First-principles data

We ran HSE06 on ZnSb2 (space group P43212) and found that its computed energy band gap is 1.35 eV.

We ran DD-RSH-CAM on C8O4Se2 (space group Pnnm) and found that its computed energy band gap is 3.33 eV.

We ran r²SCAN+rVV10 on Ra3Hf2Se7 (space group I4/mmm) and found that its computed energy band gap is 0.76 eV.

When RuCoCuAl (space group F-43m) is calculated with PBEsol+DMFT, the computed energy band gap is 0.00 eV.

We ran vdW-DF2 on RbBiGeS4 (space group P21/c) and found that its computed energy band gap is 1.87 eV. When RbBiGeS4 (monoclinic) is measured, the band gap is 2.23 eV.

When HfP2O7 (space group P212121) is calculated with HSE06, the computed energy band gap is 7.27 eV.

When K2TeBr4I2 (space group I4/m) (under biaxial strain of +3% in the (001) plane, other dimensions fixed) is calculated with PBEsol, the computed energy band gap is 1.82 eV.

When CrO2Cl2 (space group P21) (pressure: 0.5 GPa) is calculated with HSE06+D3, the computed energy band gap is 3.61 eV.

We ran HSE06 on Ni5AuCu4Bi2 (space group Cm) and found that its computed energy band gap is 0.00 eV.

We ran r2SCAN on Y3In5 (space group Cmmm) and found that its computed energy band gap is 0.00 eV.

We ran HSE06 on m-HfO2 and found that its computed energy band gap is 5.70 eV. Experiment gives HfO2 (P21/c) a band gap of 5.7 eV (monoclinic).

When CoTaNbO6 (space group P42nm) is calculated with HSE06, the computed energy band gap is 3.47 eV.

When KNaSn2Cl6 (space group R3) is calculated with B3PW91, the computed energy band gap is 4.54 eV.

When Sr3Bi2Se6 (space group R-3m) is calculated with HSE06, the computed energy band gap is 1.24 eV.

When Mn2ThU7N16 (space group Amm2) is calculated with HSE06, the computed energy band gap is 0.22 eV.

We ran HSE06 on UZr2F11 (space group Ibam) and found that its computed energy band gap is 2.03 eV.

We ran rVV10 on C4H12Si (space group Pnma) and found that its computed energy band gap is 5.58 eV.

When RbUOS2 (space group P21/m) is calculated with HSE06, the computed energy band gap is 3.01 eV.

When Rb2SnAs2S6 (space group P-3) is calculated with HSE06, the computed energy band gap is 1.72 eV.

When Sn6O (space group P-31m) is calculated with HSE06, the computed energy band gap is 0.00 eV.

We ran HSE06 on C36H30As2N2O4Pd (space group P-1) and found that its computed energy band gap is 3.83 eV.

We ran r2SCAN on L12 ZrAl3 (space group Pm-3m) (at 3 GPa) and found that its computed energy band gap is 0.00 eV. Experimentally, ZrAl3 (tetragonal, I4/mmm) at ambient pressure has a band gap of 0 eV (a metal, no gap).

We ran r²SCAN+rVV10 on C22H16Cl2CuN8O8 (space group P-1) and found that its computed energy band gap is 1.85 eV.

We ran HSE06 on CaCuGe2O6 (space group C2/c) and found that its computed energy band gap is 3.45 eV.

When RbScZnBr3Cl3 (space group P1) is calculated with LDA+U, the computed energy band gap is 3.03 eV.

When KLiCdS2 (space group P3m1) is calculated with TPSSh, the computed energy band gap is 2.48 eV.

We ran r2SCAN on Nb2InB (space group R-3m) and found that its computed energy band gap is 0.00 eV.

We ran LDA on Ba6MgZnSe8 (space group R32) and found that its computed energy band gap is 1.55 eV.

We ran r²SCAN+U on BaSrMn2O5 (space group P4/mmm) and found that its computed energy band gap is 1.52 eV.

When Ba2RhIrN2 (space group Pmmm) is calculated with HSE06, the computed energy band gap is 0.00 eV.

When NiAs-type MnO (space group P63/mmc) is calculated with HSE06, the computed energy band gap is 3.03 eV. As measured, MnO (Fm-3m) has a band gap of 3.6 eV (298 K).

When MnCu3Zn4 (space group P4/mmm) ((100)-plane biaxial strain: -1.5%) is calculated with PBEsol, the computed energy band gap is 0.00 eV.